| formula | symmetry | theory | remark | M_tot [μB per formula unit] |
|---|---|---|---|---|
| ReSeTe | P-6m2 | DFT-PBE | - | 0.24 |
| monoclinic CrPS₄ | C2/m | r2SCAN+rVV10 | other calculations of this phase find no net moment | 3.0 |
| rhombohedral MnHfO₃ | R32 | DFT (r2SCAN) | - | 0.00 |
| rhombohedral CsScSe₂ | R-3m | DFT-PBE | - | 0.00 |
| monoclinic MnH₂F₃(HF₂) | C2 | r2SCAN+U+rVV10 | - | 0.00 |
| cubic Cu₆CoGeS₈ | F-43m | DFT (r2SCAN) | - | 1.78 |
| double perovskite Sr₂LuNbO₆ | - | DFT (r2SCAN) | - | 0.00 |
| trigonal Ge₂V₂Te₅ | P-3m1 | rev-vdW-DF2 | another spin order may be lower | 4.10 |
| Cd3Zn2TeSe4 | Imm2 | DFT (r2SCAN) | - | 0.00 |
| monoclinic ZrNbTe₄ | C2/m | rev-vdW-DF2 | - | 0.00 |
| monoclinic KVS₂O₈ | C2/m | mBEEF | other calculations of this phase find no net moment | 2.00 |
| Heusler Ni₂MnIn | - | r2SCANh | - | 5.98 |